Simulation summary

| crystal | space group | case | theory | remark | result |
|---|---|---|---|---|---|
| MgGa2SnN4 | I-42m | holes | r2SCAN+SOC | - | highest power factor over relaxation time (300 K) 24 ×10¹⁰ W/(m K² s); highest power factor over relaxation time (600 K) 62 ×10¹⁰ W/(m K² s); highest power factor over relaxation time (900 K) 96 ×10¹⁰ W/(m K² s) |
| C20H20I2N8 | P-1, #2 | - | r2SCAN+rVV10 | - | gap slope with pressure -39.8 meV/GPa; calculated gap slope with log volume 0.44 eV; calculated least direct gap slope with log volume 1.00 eV; hydrostatic bulk modulus 11.0 GPa |
| Cd2B | P-3m1, #164 | - | DFT (r2SCAN) | - | lowest optical phonon at the zone centre (negative if imaginary) 29.93 cm⁻¹ |
| Si2Se | P21/m | - | r2SCAN+rVV10 | - | volume 22.8 Å³/atom |
| LaRh2Al10 | Cmcm, #63 | - | DFT (r2SCAN) | metallic, and in good metals electrons carry most of the heat | bulk over shear modulus 1.53; longitudinal sound speed 6.77 km/s; transverse sound speed 4.00 km/s; mean sound speed 4.43 km/s; Debye temperature 518 K; minimum lattice thermal conductivity 1.3 W/(m K) |
| Ca3Mg5 | Cmmm, #65 | - | DFT (r2SCAN) | - | mean Bader charge (Ca) 1.19 e; mean Bader charge (Mg) -0.71 e |
| ordered Sn0.375Ge0.625 | P-4m2, #115 | +1.5% equibiaxial strain in (110) | DFT (r2SCAN) | - | volume 27.8 Å³/atom |
| orthorhombic PdSe2 | Pbca | - | r2SCAN+rVV10 | - | rms displacement along one axis at 298 K (Pd) 0.116 Å; rms displacement along one axis at 298 K (Se) 0.107 Å |
| Y3IrO6 | R-3 | Hf on Y's site, in the growth that favours it most | r2SCAN with HSE06 band edges | further charges may be stable | formation energy with Fermi level in mid gap 2.00 eV |
| LiSr4CuNi2N4 | Cmmm, #65 | - | a learned potential, on a structure that the potential relaxed and DFT didn't | - | volume by a learned potential, on a structure that it relaxed and DFT didn't 17.30 Å³ per atom; formation energy by a learned potential, on a structure that it relaxed and DFT didn't -0.526 eV per atom; energy above rivals by a learned potential, on a structure that it relaxed and DFT didn't 42 meV per atom |
| Na2H4Te2O7 | P-1, #2 | free carriers (electrons) | r2SCAN+SOC | - | Seebeck coefficient at 900 K (doping 1e+18 per cm³) -762 μV/K; Seebeck coefficient at 900 K (doping 1e+19 per cm³) -564 μV/K; Seebeck coefficient at 900 K (doping 1e+20 per cm³) -366 μV/K; Seebeck coefficient at 900 K (doping 1e+21 per cm³) -168 μV/K |
| MgYAlSn2 | P3m1, #156 | - | PET-OMat-S (machine-learned potential) | - | volume 26.5 Å³/atom |
| SrYCuS3 | P21/m | - | DFT (r2SCAN) | - | energy above hull 22 meV/atom; cohesive energy 5.04 eV/atom; density 4.10 g/cm³ |
| Y3Sc5N8 | Pm, #6 | neutral missing Sc atom (site 1 of 5), 32-atom host supercell, chemical potentials taken from the elemental phases | AM05 | doubtful: it includes the strain energy of another functional's geometry | formation energy 10.13 eV |
| Na5HF4 | C2/m | - | DFT (r2SCAN) | - | lattice constant a 10.81 Å; lattice constant b 3.259 Å; lattice constant c 7.983 Å; density 2.605 g/cm³; mean distance to the nearest neighbour 2.288 Å; β of the conventional cell 119.5 ° |
| Ca3GaAl3 | C2/m | - | DFT (r2SCAN) | - | bulk modulus 44 GPa |
| Pd2Ag5 | C2/m, #12 | - | DFT (r2SCAN) | - | interband ε2 (3 eV) 8.2; interband ε2 (5 eV) 4.0 |
| Fe3CoAl4 | P4/mmm | j: 0.65, double counting: fixed, bands: r2scan, kelvin: 600 | r2SCAN+DMFT at 600 K with J = 0.65 eV and a fixed double counting | - | magnetic ions' share of the states at the poorer edge of the gap by DMFT, taken as 0 if there is no gap or a wide band sets it 0.00 % |
| NiRh6Ir | P4/mmm, #123 | - | DFT (r2SCAN) | - | field gradient Vzz (Ni) -1.59 ×10²¹ V/m²; field gradient's asymmetry (Ni) 0.00; quadrupole coupling size (Ni) 6.24 MHz; highest NQR line (Ni) 3.12 MHz |
| kesterite-type Ag2ZnGeS4 | - | - | Boltzmann equation in r2SCAN | - | share of the lattice thermal conductivity that is tunnelling between modes at 300 K by the Boltzmann equation in r2SCAN 17.04 %; ratio of the best direction's lattice thermal conductivity to the worst's at 300 K by the Boltzmann equation in r2SCAN 1.21; lattice thermal conductivity in its worst direction at 300 K by the Boltzmann equation in r2SCAN 0.63 W/(m K); mean width of the phonons, as a share of their frequency, at 300 K by the Boltzmann equation in r2SCAN 4.19 %; mean lattice thermal conductivity in r2SCAN at 300 K 0.721 W/(m K) |
| SrScCmO4 | Cmc21, #36 | - | r2SCAN shifted to the HSE06 gap | - | refractive index at 589 nm (along a) 2.03; refractive index at 589 nm (along b) 2.09; refractive index at 589 nm (along c) 2.07 |
| LuAgOSe | P4/nmm, #129 | - | DFT-PBEsol | - | shear modulus (Hill average) 38.25 GPa; Young's modulus (Hill average) 100.5 GPa; elastic constant C11 164.9 GPa; elastic constant C12 81.59 GPa; elastic constant C13 55.67 GPa |
| Zn2Ga6Al3 | R-3m | - | DFT (r2SCAN) | - | electrons per atom (filled shells, Zn 3d) 10; band centre from the Fermi level (filled shells, Zn 3d) -7.89 eV; electrons per atom (filled shells, Ga 4s) 1.2; band centre from the Fermi level (filled shells, Ga 4s) -5.81 eV; electrons per atom (filled shells, Ga 4p) 2.2; band centre from the Fermi level (filled shells, Ga 4p) -4.36 eV |
| YPd7Zn5 | Imm2, #44 | - | DFT (r2SCAN) | - | formation energy -0.59 eV/atom |
| Nb3SiC | Cmcm | - | DFT (r2SCAN) | - | resistivity times mean free path along worst axis 22.6 ×10⁻¹⁶ Ω m² |
| SrAu4In6 | I-42m | - | DFT (r2SCAN) | - | plasma frequency 4.26 eV; rms Fermi velocity 6.75 ×10⁵ m/s; resistivity times mean free path 20.3 ×10⁻¹⁶ Ω m²; lowest plasma frequency 3.51 eV; highest plasma frequency 4.58 eV; resistivity times mean free path along best axis 18.1 ×10⁻¹⁶ Ω m² |
| MgTi3N | Cmcm | - | DFT (r2SCAN) | - | mean Bader basin volume (Mg) 7.6 Å³; mean Bader basin volume (Ti) 18.0 Å³; mean Bader basin volume (N) 13.8 Å³ |
| Ti4AlCO2 | P63/mmc, #194 | - | DFT (r2SCAN) | - | interband ε2 (0.5 eV) 71; interband ε2 (0.75 eV) 56; interband ε2 (1 eV) 25; interband ε2 (1.25 eV) 19; interband ε2 (1.5 eV) 21; interband ε2 (2 eV) 19 |
| HfB | Cmcm, #63 | - | DFT (r2SCAN) | - | unscreened plasma energy of free electrons 5.13 eV; least unscreened plasma energy over polarisations 3.60 eV; lowest plasmon 20.77 eV; sunlight absorbed by an opaque piece 50 %; daylight through a 10 nm film 33 %; width of hyperbolic range 0.55 eV |
| Ag2HgSiTe4 | I-4, #82 | temperature: 600, carriers: holes, doping: 19 | DFT (r2SCAN) | - | mobility of holes at 600 K by AMSET along the second-best axis 19 cm²/(V s); share of polar phonons in the pure crystal's scattering of holes at 600 K 92 %; rate at which polar phonons scatter holes in the pure crystal at 600 K 119.5 per ps; mobility with 10¹⁹ holes per cm³ at 600 K by AMSET 19 cm²/(V s); conductivity with 10¹⁹ holes per cm³ at 600 K by AMSET 30 S/cm; peak power factor with holes at 600 K by AMSET along the best axis 13.0 μW/(cm K²) |
| RbLaSiS4 | Pnma, #62 | neutral missing S atom, 4c site (0.33, 0.25, 0.46), under S-rich conditions | r2SCAN+rVV10 | - | formation energy 2.95 eV |
| Ag2HgSnTe3S | Cm, #8 | - | r2SCAN+SOC | The undoped crystal's own electrons and holes change the coefficient by 10 μV/K or more up to 10¹⁸ per cm³ at 300 K, up to 10¹⁹ at 600 K and up to 10²⁰ at 900 K, and the second set's often at heavier doping and lower temperature too. Those values, of which some even have their sign reversed, hang on the gap, and on giving electrons and holes the same relaxation time. r2SCAN usually makes a gap too narrow. HSE06 gives these bands a gap of 0.43 eV | undoped conductivity over relaxation time (best conducting, 300 K) 0.067 ×10¹⁸ per Ω m s; undoped conductivity over relaxation time (best conducting, 600 K) 0.77 ×10¹⁸ per Ω m s; undoped conductivity over relaxation time (best conducting, 900 K) 2.5 ×10¹⁸ per Ω m s; undoped conductivity over relaxation time (second, 300 K) 0.049 ×10¹⁸ per Ω m s; undoped conductivity over relaxation time (second, 600 K) 0.60 ×10¹⁸ per Ω m s; undoped conductivity over relaxation time (second, 900 K) 2.0 ×10¹⁸ per Ω m s |